Computed values

Within r²SCAN+rVV10, Al2B3N3As2 (R3m, No. 160) (keeping the Al2B3N3P2 lattice) is found to have a calculated bandgap energy of 0.00 eV.

Within DFT-HSE06, MgCoPdO4 (Imma, No. 74) is found to have a calculated bandgap energy of 1.30 eV.

Within DFT-PBEsol, A15 Mo3Ge (Pm-3n, No. 223) is found to have a DOS near E_F (about ±0.4 eV) of 0.490 states/eV per atom.

Within DFT-r2SCAN, Cs5BiMo4O16 (C2/c) is found to have a m_h* (2° from a) of 2.5 m0 and a hole effective mass at 2° from the normal to the ab plane of 7.6 m0.

Ti on W's site in WO3 (Pbcm) was studied in the study of a defect (r²SCAN, along one configuration coordinate), where its full width at half maximum of the defect emission at room temperature equals 0.71 eV and its Huang–Rhys parameter S of the defect center equals 20.9.

LaNiGa (P21/c, No. 14) was studied in DFT-r2SCAN, where its EFG V_zz (La) equals 9.29 ×10²¹ V/m², its (V_xx − V_yy)/V_zz at the La site equals 0.37, its absolute value of eQV_zz/h at the lanthanum nucleus equals 46.3 MHz, its highest NQR transition frequency for La equals 9.77 MHz, its EFG V_zz (Ni) equals 9.46 ×10²¹ V/m² and its (V_xx − V_yy)/V_zz at the Ni site equals 0.19.

C13H11N3O2 (P-1, No. 2) was studied in DFT-HSE06, where its calculated bandgap energy equals 2.81 eV.

Within r²SCAN+U, FeP2O7 (P-1, No. 2) is found to have a conduction-band density-of-states effective mass of 19 m0, a N_c at room temperature of 2e+21 cm⁻³, an energy separation to the next conduction band of the same spin of 0.04 eV, a valence-band hole effective mass of 6.1 m0, a m_dh* of 7.4 m0 and a N_v at room temperature of 5.1e+20 cm⁻³.